First-principles data

crystal	symmetry	system	theory	remark	result
WMo	Cmmm	-	r²SCAN	-	resistivity ρ at 300 K 5.3 micro-ohm cm
Hg$_{2}$Mg$_{4}$SeTe$_{5}$	P3m1	-	SOGGA	without LO-TO splitting	maximum zone-center phonon frequency (no LO-TO splitting) 295 1/cm
BaYPuO6	P-31c	-	r²SCAN shifted to the HSE06 gap	-	direct absorption onset at α = 1 μm⁻¹ 3.32 eV; calculated absorption threshold measured from the band-gap energy 0.09 eV; direct absorption onset at α = 10 μm⁻¹ 3.67 eV; direct contribution to the absorption coefficient at 589 nm 0.00 per μm; photovoltaic efficiency limit of a 0.5 μm film from direct optical transitions 2.1 %
BaAsF$_{5}$	P$\bar{1}$	temperature: 300 K	r²SCAN	-	cubic-to-harmonic force ratio in percent at classical thermal displacements 19; 100 × τ$_{4ph}$⁻¹/τ$_{total}$⁻¹ for heat-carrying modes 18; off-diagonal contribution to lattice thermal conductivity in percent 30